TiCu2Al (space group P4/mmm); RPBE; unit cell volume: 57.80 Å³; number of atoms in the cell: 4
lithium trihydrogen selenite (space group Pc); PBE; volume of the unit cell: 286.1 Å³; number of formula units Z: 2; volume per atom: 11.92 Å³
Mn2InGe (space group P4/mmm); SCAN+rVV10 (remark: doubtful: it relaxed to a cell whose proportions differ from the given one's by over 8%); volume of the unit cell: 63.42 Å³; number of atoms in the cell: 4
SnS2 (space group Fd-3m); PET-MAD-S 1.6 (machine-learned potential); conventional cell volume (48 atoms): 1132 Å³; volume per atom: 23.58 Å³
Ra2NpAmO6 (space group Fm-3m); r2SCAN; volume of the conventional unit cell: 704.8 Å³; number of formula units Z: 4; volume per atom: 17.62 Å³
H6NiO3F3 (space group R3m); PET-OMat-S (machine-learned potential); unit cell volume (hexagonal axes): 341.6 Å³; number of formula units Z: 3
cubic perovskite cesium cadmium chloride; BLYP; unit cell volume: 160.4 Å³; number of formula units Z: 1
VCr2Si6 (space group I4/mmm); r2SCAN; cell volume V (Z = 2): 214.4 Å³
Zn2SnTe3 (space group P-3m1); r2SCAN; unit cell volume (Z = 1): 156.1 Å³; volume per atom: 26.02 Å³
Ag2CdSiSe2Te2 (space group C2); HSE06; cell volume: 458.3 Å³; number of formula units Z: 2
Ho3Ru2Ge3 (space group Cmcm); r2SCAN; unit-cell volume: 629.8 Å³; number of formula units Z: 4
Al2Se3 (space group I41md); PBEsol; unit-cell volume: 543.9 Å³; number of formula units Z: 4; volume per atom: 27.19 Å³
Mg2ZnO3 (space group Immm); PBE; cell volume V (Z = 2): 117.7 Å³
K2TaNbO6 (space group P4/mmm); r2SCAN; volume of the conventional unit cell: 127.4 Å³; number of formula units Z: 1
SnOS (space group P4/nmm); LDA; unit cell volume: 91.62 Å³; number of formula units Z: 2
RuNi5 (space group Pmmn); r2SCAN; unit cell volume (Z = 2): 134.9 Å³